* Nb7S8 (P3m1): r²SCAN electronic density of states at the Fermi level N(EF) 0.56 per eV per atom